First-principles data

trigonal CaMg2Bi2 (space group P-3m1) by PET-MAD-S 1.6 (machine-learned potential) => unit cell volume 152.2 Å³, number of atoms in the cell 5, volume per atom 30.43 Å³
triclinic MnNbVO6 (space group P1) by GGA-PBEsol => unit-cell volume (Z = 1) 124.4 Å³, volume per atom 13.82 Å³
PbSiP2 (space group P3m1) by PBE+D3(BJ) => cell volume V 101.6 Å³, number of formula units Z 1
tetragonal HfNbN2 (space group P4/mmm) by GGA-PBEsol => unit-cell volume (Z = 1) 43.62 Å³
orthorhombic Au5Si2 (space group Cmcm) by r2SCAN meta-GGA => unit cell volume 501.2 Å³, number of formula units Z 4
MgFeGe (space group P4/nmm) by r²SCAN+rVV10 => volume of the unit cell (6 atoms) 95.22 Å³
monoclinic Y3HfInAlSi4 (space group Pm) by r2SCAN meta-GGA => conventional cell volume 200.3 Å³, number of atoms in the cell 10
orthorhombic La3Ni3Ge2 (space group Cmcm) by r2SCAN meta-GGA => conventional cell volume (32 atoms) 710.1 Å³, volume per atom 22.19 Å³
tetragonal RhPtCoAl3 (space group P4mm) by SevenNet-0 (machine-learned potential) => unit cell volume (6 atoms) 79.64 Å³, volume per atom 13.27 Å³
TiV3Mn4 (space group C2/m) by PET-OMat-S (machine-learned potential) => cell volume V 389.7 Å³, number of formula units Z 4, volume per atom 12.18 Å³
YAl2InN4 (space group Pmmm) by revPBE => unit cell volume 94.35 Å³, number of formula units Z 1
NbWMo2Ge4Si4 (space group P1) by GGA-PBE => conventional cell volume 177.3 Å³, number of formula units Z 1
CdAgCu (space group I4mm) by r2SCAN meta-GGA => volume of the unit cell 97.35 Å³, number of atoms in the cell 6
rhombohedral CuSbSeTe (space group R-3m) by r²SCAN+D3(BJ) => conventional cell volume (hexagonal axes, 24 atoms) 607.5 Å³
tetragonal potassium bromoplatinite (space group P4/mmm) by PET-OMat-S (machine-learned potential) => cell volume V (Z = 1) 253.6 Å³
cubic HfPtAs (space group F-43m) by r2SCAN meta-GGA => volume of the conventional unit cell (12 atoms) 239.4 Å³